Q: What does DFT-HSE06 give for orthorhombic Cu7Na5O6 in Immm?
A: The magnetic moment is 0.00 μB per atom.

Task: estimate the DFT-r2SCAN result for tetragonal GaAg5Mg in P4/mmm.
Answer: states at the Fermi level 0.30 per eV per atom

Q: What does HSE06 + SOC give for valence-band holes in hexagonal ZnBaSi in P63/mmc?
A: The Seebeck coefficient at 600 K (doping 1e+19 per cm³) is 0 μV/K and the Seebeck coefficient at 600 K (doping 1e+21 per cm³) is 12 μV/K.

Task: estimate the DFT-r2SCAN result for ZrMn2Ga5 in I4/mmm.
Answer: states at the Fermi level per eV per atom of its element (Zr 4d) 0.40, states at the Fermi level per eV per atom of its element (Mn 3d) 0.59, states at the Fermi level per eV per atom of its element (Ga 4s) 0.028 and states at the Fermi level per eV per atom of its element (Ga 4p) 0.13

Task: estimate the BEEF-vdW result for hexagonal CuLaSb in P-6m2.
Answer: formation energy -0.76 eV per atom

Q: What does DFT-PBEsol give for rhombohedral Cd4RbP2As in R-3m (+1.5% biaxial strain in the (0001) plane)?
A: The lowest optical phonon at the zone centre (negative if imaginary) is 33.98 cm⁻¹.

Task: estimate the SevenNet-0 (machine-learned potential) result for rhombohedral In3Ga2As2Bi3 in R3m (on the lattice of In3Ga2As2Sb3).
Answer: lowest optical phonon at the zone centre (negative if imaginary) 15.06 cm⁻¹

Q: What does Hartree-Fock give for orthorhombic SnGe3Si6 in Imm2 (+3% biaxial strain in the (100) plane, other dimensions held) (remark: doubtful)?
A: The calculated smallest direct gap is 5.993 eV.